DFT results

Q: What does HSE06 give for F5 Fe3 O1 (#1)?
A: The highest Fe on-site moment magnitude within atom-centered spheres is 3.92 μB and the highest O on-site moment magnitude within atom-centered spheres is 0.20 μB.

Task: estimate the HSE06 result for Ag1 Br6 Zr1 (#12).
Answer: highest Ag on-site moment magnitude within atom-centered spheres 0.30 μB and highest Br on-site moment magnitude within atom-centered spheres 0.13 μB

Q: What does HSE06 give for Mn2 O5 P1 (#2)?
A: The highest Mn on-site moment magnitude within atom-centered spheres is 4.12 μB.

Q: What does HSE06 give for Li2WSi2O7 (P-1)?
A: The highest W on-site moment magnitude within atom-centered spheres is 0.91 μB.

Q: What does HSE06 give for K3 O8 P2 V1 (#164)?
A: The highest V on-site moment magnitude within atom-centered spheres is 1.58 μB.

Q: What does HSE06 give for Co7 O12 Sb2 (#5)?
A: The highest Co on-site moment magnitude within atom-centered spheres is 2.60 μB and the highest O on-site moment magnitude within atom-centered spheres is 0.11 μB.

Task: estimate the HSE06 result for Ca1 Cs2 F6 Mn1 (#225).
Answer: highest Mn on-site moment magnitude within atom-centered spheres 4.31 μB

Q: What does HSE06 give for Na2NiSi4O10 (P-1)?
A: The highest Ni on-site moment magnitude within atom-centered spheres is 1.72 μB.